Simulation summary

crystal  symmetry  case  functional  remark  result
magnesium hexafluorogermanate  Fm-3m  hole carriers  r2SCAN with spin–orbit coupling  -  thermoelectric power at 900 K and a carrier density of 1e+18 cm⁻³ 894 μV/K; thermoelectric power at 900 K and a carrier density of 1e+19 cm⁻³ 696 μV/K; thermoelectric power at 900 K and a carrier density of 1e+20 cm⁻³ 498 μV/K; thermoelectric power at 900 K and a carrier density of 1e+21 cm⁻³ 298 μV/K
InAl3As4  P-43m  vacancy on the arsenic sublattice  HSE  further charges may be stable  charge-state transition level (1+/3+) referenced to the VBM 0.25 eV; charge-state transition level (1+/3+) under the CBM 1.93 eV; charge-state transition level (1−/1+) referenced to the VBM 1.30 eV; charge-state transition level (1−/1+) under the CBM 0.88 eV; charge-state transition level (2−/1−) referenced to the VBM 1.88 eV; charge-state transition level (2−/1−) under the CBM 0.30 eV
BaAg2ThBr8  P-1  -  r2SCAN+rVV10  -  number of electrons in occupied 4d states per Ag atom 9.9; VBM-referenced center of mass of the occupied Ag 4d partial DOS -2.31 eV; number of electrons in occupied 5p states per Ba atom 6.0; VBM-referenced center of mass of the occupied Ba 5p partial DOS -12.36 eV; number of electrons in occupied 6d states per Th atom 2.1; number of electrons in occupied 5f states per Th atom 0.6
TiNbC (11-20)  R3m  slab thickness = 4.6 Å  HSE  -  theoretical band-gap energy 0.00 eV
LaRu2Sb2  I4/mmm  -  HSE  -  elastic stiffness constant C33 188.9 GPa; elastic stiffness constant C44 65.19 GPa; ν_VRH 0.273; longitudinal sound speed in the polycrystalline material 4.888 km/s; vt (polycrystal) 2.730 km/s; elastic-constant Debye temperature TD 324.9 K
Cr3Rh5  Amm2  j: 0.85, double counting: fixed, bands: r2scan, kelvin: 600  r2SCAN+DMFT at 600 K with J = 0.85 eV and a fixed double counting  -  magnetic-ion character at the poorer band edge in DMFT, set to 0 if gapless or if a wide band determines the gap 0.00 %
Cs4Sb2Se5  Cm  -  r2SCAN+rVV10  -  average partial charge on cesium by Bader partitioning 0.79 e; average partial charge on antimony by Bader partitioning 0.82 e; average partial charge on selenium by Bader partitioning -0.96 e
La3NiPt3  Imm2  -  r²SCAN  -  CIE 1976 lightness 74; a* (CIELAB colour) 2; b* value -1; colour coordinate C* (CIELAB) 3
As3Se2 (0001)  R-3m  -  r2SCAN+rVV10  -  surface formation energy 0.21 J/m²
lithium rubidium molybdate  Cc  vacancy on the rubidium sublattice, in the growth limit that most favours this defect  r2SCAN with HSE06 band edges  further charges may be stable  defect formation energy E^f for a mid-gap Fermi level 0.74 eV
Hf2Zr2Co2In5  P2/m  -  r²SCAN  -  volume scaling exponent of the magnetic moment 1.91; inverse volume compressibility 102 GPa
ScMgAgAu  F-43m  -  r²SCAN  -  ΔEf -0.54 eV atom⁻¹
CaMgSe2  R-3m  -  GGA-PBEsol  -  frequency of the lowest Γ-point optical mode (negative values denote imaginary frequencies) 116.4 cm^-1; mean clamped-ion dielectric constant 6.241; static refractive index n(0) averaged over directions 2.498; optical anisotropy Δn (ne − no) 0.011
KCoMoS3  P21/m  -  r2SCAN shifted to the HSE06 gap  -  principal refractive index at 589 nm (25° from a) 2.47; index of refraction for b-polarized light (589 nm) 3.78; refractive index at 49° from [001] at a wavelength of 589 nm 4.26
AlAs/AlAs0.6875Sb0.3125 on In0.2Ga0.8As(001)  -  -  HSE06 with spin–orbit coupling  -  electron barrier from AlAs into AlAs0.6875Sb0.3125 0.0756 eV; hole barrier from AlAs into AlAs0.6875Sb0.3125 -0.495 eV; theoretical energy gap of AlAs 1.88 eV; theoretical energy gap of AlAs0.6875Sb0.3125 1.46 eV
FeCrTe5  Pnnm  -  PET-OMat, harmonic, on a structure that the potential relaxed and DFT didn't  -  wavenumber of the lowest-lying q = 0 optical phonon computed with an ML potential (negative for an unstable mode) 11 cm^-1; highest Γ-point phonon frequency without LO-TO splitting (machine-learning potential) 258 cm^-1; phonon ω_min over cell-doubling q (ML potential, < 0 if imaginary) 7 cm^-1; frequency of the most unstable phonon mode with a machine-learned interatomic potential (negative, or 0 if all modes are stable) 0 cm^-1; highest phonon wavenumber calculated with a machine-learning force field 258 cm^-1; average vibrational frequency calculated with a machine-learned force field 142 cm^-1